DFT results

Task: estimate the r²SCAN with HSE06's shift result for a-P₁₀As₈Se₆₆Te₁₆ (remark: a learned potential made the glass; this method failed a lab check: Tauc gap, between like materials).
Answer: computed Tauc gap 1.108 eV

Q: What does r²SCAN with HSE06's shift give for a-Ge₄₈Te₃₄Se₁₈ (remark: a learned potential made the glass; this method failed a lab check: Tauc gap, between like materials)?
A: The computed Tauc gap is 0.492 eV.

Q: What does r²SCAN with HSE06's shift give for a-Si₀.₇₅Zr₀.₂₅O₀.₄₄₄N₁.₀₃₇ (remark: a learned potential made the glass)?
A: The computed Tauc gap is 3.610 eV and the real part of the refractive index at 633 nm is 2.118.

Task: estimate the r²SCAN with HSE06's shift result for amorphous Al52Si48 oxide (remark: a learned potential made the glass).
Answer: computed Tauc gap 6.212 eV and real part of the refractive index at 633 nm 1.569